[LDA] NiSi2 (Fm-3m): unit cell volume = 154.2 Å³, number of formula units Z = 4
[r²SCAN] HfSc₂B₆ (P6/mmm): unit cell volume = 89.74 Å³, number of atoms in the cell = 9, volume per atom = 9.971 Å³
[PET-OMAD-S (machine-learned potential)] Sr2SnAgN (P4/mmm): volume of the conventional unit cell = 120.5 Å³, number of formula units Z = 1
[r²SCAN+SOC] PdCl₃F (Cm): conventional cell volume = 406.6 Å³, number of atoms in the cell = 20